Simulation summary

Crystal  Space group  Theory  Cell volume [Å³]  Number of atoms in the cell
In4Au3AgO8  Imm2  MACE-MPA-0 (machine-learned potential)  498.7  32